First-principles data

| Crystal | Symmetry | System | Theory | Remark | Electron effective mass m* [m_e] | observed |
|---|---|---|---|---|---|---|
| W3MoTe2Se6 | P-6m2 | - | r²SCAN+rVV10 | - | 0.60 | - |
| AuBr₂ClFr | I4/mmm, tetragonal | - | r²SCAN+rVV10 | - | 0.18 | - |
| Bi₄Ca₈H₂O | I4/mmm, tetragonal | - | r²SCAN+rVV10 | - | 0.86 | - |
| Al₅As₅B₂P₂ | R3m, rhombohedral | - | r2SCAN | - | 0.26 | - |
| F₆MgMnTl₂ | Fm3̄m, cubic | - | r²SCAN+U | - | 0.49 | - |
| BaBiFMg | P4/nmm, tetragonal | - | r2SCAN | - | 0.34 | - |
| CrO₅SiZn | P1̄, triclinic | - | r²SCAN+U | - | 1.90 | - |
| Al₃B₄LaO₁₂ | R32, rhombohedral | - | r2SCAN | - | 9.40 | - |
| potassium trifluoroargentate(II) (KAgF₃) | Pnma, orthorhombic | - | r2SCAN | - | 0.99 | - |
| Br₂CsFHRb₃ | Pm, monoclinic | - | r2SCAN | - | 0.71 | - |
| zinc selenide (ZnSe) | P4₂/mnm, tetragonal | - | GLLB-SC | - | 0.13 | ZnSe (zincblende, F-43m): electron mass 0.17 m_e (300 K, density-of-states) |
| Mo₂SSe₇W₂ | P3m1, trigonal | +1.5% equibiaxial strain in (0001), other strain components zero | PBEsol | doubtful: the gap is so narrow that the bands may be inverted | 0.65 | - |
| C₂GdLiN₄ | P2₁/m, monoclinic | - | r2SCAN | - | 25.00 | - |
| Ag₃C₃N₃STe₂ | Cm, monoclinic | - | MVS | - | 0.49 | - |
| C₂H₉GeNO | Pnma, orthorhombic | - | r²SCAN+rVV10 | - | 0.93 | - |
| N₄SiSnZn₂ | Pmn2₁, orthorhombic | - | r2SCAN | - | 0.23 | - |
| FeH₈Na₆ | Fm3̄m, cubic | - | r2SCAN | - | 0.79 | - |
| F₂Li₃MnO₂ | Cmmm, orthorhombic | - | r²SCAN+U | - | 2.70 | - |
| CrF₁₂Ta₂ | P1̄, triclinic | - | r²SCAN+U+rVV10 | - | 18.00 | - |
| Al6Si5 | R-3c | - | PBEsol | - | 0.25 | - |
| O₃SrTc | Imma, orthorhombic | - | r2SCAN | - | 0.54 | - |
| Ba4PbF10 | I4/mmm | - | r2SCAN | - | 0.86 | - |
| Al2Ga2S5Se | C2 | +0.75% biaxial strain in the (001) plane | r2SCAN | - | 0.46 | - |
| Li8MnO6 | R-3 | - | r²SCAN+U | - | 3.70 | - |
| GaN₅Sc₂Y₂ | R3̄m, rhombohedral | - | r2SCAN | - | 0.31 | - |
| AlSe₂Tl | I4/mcm, tetragonal | carriers: both | HSE06 with spin-orbit coupling where it matters | - | 0.29 | - |
| K₂O₆PaTa | P4mm, tetragonal | - | r2SCAN | - | 23.00 | - |
| GeO₈Zr₃ | I4̄2m, tetragonal | at a pressure of 3 GPa | r2SCAN | - | 1.28 | - |
| F₆SnSr | Fm3̄m, cubic | - | r²SCAN+D3(BJ) | - | 0.71 | - |
| C12H8CdN2O5 | P-1 | - | r²SCAN+rVV10 | - | 3.20 | - |
| LiTlPbF6 | P312 | - | r2SCAN | - | 0.98 | - |
| At₃P | R3̄, rhombohedral | +1.5% equibiaxial strain in (0001), other strain components zero | HSE06+D3(BJ) | doubtful | 0.36 | - |